{"formula": "zincblende SiC", "xc": "AFQMC on cohesion (with the RPA's size correction)", "E_coh (AFQMC) [eV atom⁻¹]": 6.47, "fraction of the cohesive energy due to electron correlation [%]": 31, "measured": "cohesive energy 1185 kJ/mol (zinc blende)"}